Fe<sub>3</sub>Co<sub>2</sub>Pt [P2/m] by PET-OMat-S (machine-learned potential) → cell volume (Z = 1) 74.64 Å³, volume per atom 12.44 Å³
L12 NbCo<sub>3</sub> [Pm-3m] by DFT-PBEsol → unit cell volume (Z = 1) 46.08 Å³
Bi<sub>2</sub>NiO<sub>6</sub> [Pbcn] by DFT (r2SCAN) → unit cell volume 444.2 Å³, number of atoms in the cell 36
Ga<sub>4</sub>Al<sub>2</sub>PBi<sub>5</sub> [R3] by DFT-PBEsol → unit cell volume (hexagonal axes, Z = 3) 1059 Å³, volume per atom 29.41 Å³
Ba<sub>9</sub>As<sub>2</sub>Se<sub>6</sub> [C2/m] by DFT (r2SCAN) → unit cell volume 2591 Å³, number of atoms in the cell 68, volume per atom 38.10 Å³
SrP<sub>3</sub> [C2/m] by DFT (r2SCAN) → cell volume V (32 atoms) 717.8 Å³
Si<sub>6</sub>Sn<sub>5</sub>Ge [P31m] by DFT-PBEsol → volume of the conventional unit cell 310.2 Å³, number of formula units Z 1
Mg<sub>6</sub>GeO<sub>8</sub> [Fm-3m] by DFT (r2SCAN) → unit cell volume 592.1 Å³, number of formula units Z 4
Sc<sub>2</sub>Ti<sub>2</sub>O<sub>7</sub> [Fd-3m] by DFT-PBEsol (remark: doubtful) → conventional cell volume 932.4 Å³, number of atoms in the cell 88
chalcopyrite zinc tin diarsenide [I-42d] by DFT (r2SCAN) → volume of the conventional unit cell 404.5 Å³, number of atoms in the cell 16
ordered LaAu<sub>2</sub>ZnAl<sub>0.5</sub>Ga<sub>0.5</sub> [C222] by DFT (r2SCAN) → unit cell volume 419.9 Å³, number of atoms in the cell 20
CaAl<sub>2</sub>SiO<sub>6</sub> [Cc] by DFT (r2SCAN) → unit cell volume (40 atoms) 421.2 Å³
RhPdAs [P4/nmm] by hybrid DFT (HSE06) → volume of the conventional unit cell (6 atoms) 91.98 Å³
ZrGaSi2 [Cmmm] by DFT (r2SCAN) → volume of the unit cell 2500 Å³, number of atoms in the cell 144
ordered PbS<sub>0.5</sub>Se<sub>0.5</sub> [I4<sub>1</sub>/amd] by DFT-PBEsol → volume of the conventional unit cell 433.2 Å³, number of atoms in the cell 16
Co<sub>2</sub>OS [I-42d] by DFT (r2SCAN) (remark: not the ground state; doubtful) → unit cell volume 194.3 Å³, number of atoms in the cell 16
MgCdTe<sub>2</sub> [Cm] by hybrid DFT (HSE06) → volume of the unit cell 552.5 Å³, number of formula units Z 4
GaAl5PAs5 [P3m1] by HSEsol → cell volume V (12 atoms) 264.6 Å³
zircon-type neodymium orthovanadate by DFT (r2SCAN) → cell volume V (24 atoms) 349.0 Å³
ZnSnBiSb [Cc] by DFT-PBEsol → unit cell volume 517.0 Å³, number of formula units Z 4
Cr<sub>4</sub>Ru [I4/m] by DFT (r2SCAN) → cell volume V 118.3 Å³, number of formula units Z 2
SrPtCd<sub>6</sub> [P4/mmm] by MACE-MPA-0 (machine-learned potential) → unit cell volume 208.3 Å³, number of formula units Z 1
CsSc6Fe2Os2Te2 [P4/mmm] by DFT (r2SCAN) → unit-cell volume (Z = 1) 313.2 Å³, volume per atom 24.09 Å³
ordered In<sub>0.5</sub>Ga<sub>0.5</sub>Sb<sub>0.25</sub>As<sub>0.75</sub> [P4mm] by PET-OMAD-S (machine-learned potential) → unit-cell volume 176.0 Å³, number of atoms in the cell 8
LaAuGa<sub>3</sub> [I-4m2] by PET-MAD-S 1.6 (machine-learned potential) → conventional cell volume (Z = 2) 201.9 Å³
Pb<sub>3</sub>WO<sub>5</sub>BrCl [Cmcm] by DFT (r2SCAN) → volume of the unit cell (44 atoms) 840.7 Å³
α-quartz silicon(IV) oxide [P3<sub>2</sub>21] by non-SCC DFTB (tight binding) → unit cell volume 110.7 Å³, number of formula units Z 3, volume per atom 12.30 Å³
VRuCoCd [P4mm] by DFT-PBEsol → cell volume V (4 atoms) 54.98 Å³, volume per atom 13.74 Å³
alpha-silver gallate [R-3m] by r2SCAN+D4 → cell volume V (hexagonal axes, 12 atoms) 142.1 Å³
Ir<sub>3</sub>TeBr<sub>7</sub> [Cm] by r2SCAN+rVV10 → volume of the conventional unit cell (Z = 2) 574.4 Å³, volume per atom 26.11 Å³
MgTiIrGa [F-43m] by hybrid DFT (HSE06) → unit-cell volume 237.2 Å³, number of formula units Z 4, volume per atom 14.82 Å³
HfZn<sub>3</sub> [P4/mmm] by hybrid DFT (HSE06) → volume of the conventional unit cell (Z = 1) 65.89 Å³